{"formula": "GeSe", "sg": "Cmcm", "xc": "r2SCAN+rVV10", "volume of the unit cell [Å³]": 181.8, "number of formula units Z": 4}
{"formula": "Ni₅Zn₈", "sg": "I4̄3m", "xc": "DFT (LDA)", "conventional cell volume (Z = 4) [Å³]": 605.8}
{"formula": "In3AlNSb3", "sg": "P3m1", "xc": "WC", "cell volume [Å³]": 228.4, "number of formula units Z": 1, "volume per atom [Å³]": 28.55}
{"formula": "Sr3Zn5", "sg": "C2/m", "xc": "DFT-r2SCAN", "conventional cell volume (32 atoms) [Å³]": 849.6}
{"formula": "Sc₂ZnZr", "sg": "P4/mmm", "xc": "DFT-PBEsol", "conventional cell volume (Z = 1) [Å³]": 81.29, "volume per atom [Å³]": 20.32}
{"formula": "fluorite-type PtGa2", "sg": "Fm-3m", "xc": "DFT (LDA)", "cell volume [Å³]": 203.2, "number of formula units Z": 4}
{"formula": "Cd₂O₁₄P₄Si", "sg": "C2/c", "xc": "DFT-r2SCAN", "cell volume (84 atoms) [Å³]": 1093}
{"formula": "CuLi₂Si", "sg": "F4̄3m", "xc": "DFT-r2SCAN", "volume of the unit cell [Å³]": 195.5, "number of atoms in the cell": 16, "volume per atom [Å³]": 12.22}
{"formula": "C₂CdO₄", "sg": "P2₁/c", "xc": "r2SCAN+rVV10", "unit cell volume [Å³]": 160.0, "number of formula units Z": 2, "volume per atom [Å³]": 11.43}
{"formula": "A15 IrV₃", "xc": "SevenNet-0 (machine-learned potential)", "unit cell volume (8 atoms) [Å³]": 109.6, "volume per atom [Å³]": 13.70}
{"formula": "InAl3PAs3", "sg": "Pmm2", "xc": "DFT-r2SCAN", "unit cell volume [Å³]": 187.9, "number of atoms in the cell": 8}
{"formula": "TiFeCoSi", "sg": "I-4m2", "xc": "PET-OMat-S (machine-learned potential)", "unit-cell volume (8 atoms) [Å³]": 93.49}
{"formula": "AuSr₂Zn₂", "sg": "Amm2", "xc": "DFT-r2SCAN", "volume of the unit cell (Z = 2) [Å³]": 267.2, "volume per atom [Å³]": 26.72}
{"formula": "S₄TiTl₄", "sg": "P1̄", "xc": "r2SCAN+rVV10", "unit-cell volume (18 atoms) [Å³]": 509.4}
{"formula": "C₄H₉Br₃FMnN", "sg": "P2₁", "xc": "r2SCAN+rVV10", "volume of the conventional unit cell [Å³]": 453.0, "number of atoms in the cell": 38}
{"formula": "ZrCr4Co", "sg": "P4/mmm", "xc": "DFT-PBEsol", "remark": "doubtful", "unit cell volume [Å³]": 76.14, "number of formula units Z": 1, "volume per atom [Å³]": 12.69}
{"formula": "NaBa2PuO6", "sg": "P21/c", "xc": "DFT-r2SCAN", "volume of the unit cell [Å³]": 314.2, "number of atoms in the cell": 20}
{"formula": "Ni₅Zr", "sg": "F4̄3m", "xc": "DFT-PBEsol", "unit-cell volume [Å³]": 288.5, "number of atoms in the cell": 24}
{"formula": "W2N3Br3", "sg": "Pm", "xc": "rVV10", "unit cell volume [Å³]": 156.1, "number of formula units Z": 1}
{"formula": "B35 FeGe", "xc": "DFT-PBEsol", "conventional cell volume [Å³]": 82.67, "number of atoms in the cell": 6, "volume per atom [Å³]": 13.78}
{"formula": "Na4Mn3TiS8", "sg": "R-3m", "xc": "DFT-r2SCAN", "conventional cell volume (hexagonal axes, Z = 3) [Å³]": 894.2, "volume per atom [Å³]": 18.63}
{"formula": "BaO₆SrTi₂", "sg": "Pmm2", "xc": "DFT-PBEsol", "cell volume V (10 atoms) [Å³]": 122.3, "volume per atom [Å³]": 12.23}
{"formula": "S₈Se₂Sn₅", "sg": "P3̄m1", "xc": "PET-OMat-S+D3(BJ) (machine-learned potential)", "cell volume V [Å³]": 347.0, "number of formula units Z": 1}
{"formula": "H₄I₅In₄N", "sg": "P4̄", "xc": "DFT-r2SCAN", "unit cell volume (Z = 1) [Å³]": 392.0}